L12 CrPd3 (space group #221) / GGA-PBEsol (remark: not the ground state) / average volume per atom 14.1 Å³/atom
Mg3WO6 (space group Pc) / r²SCANh / average volume per atom 10.1 Å³/atom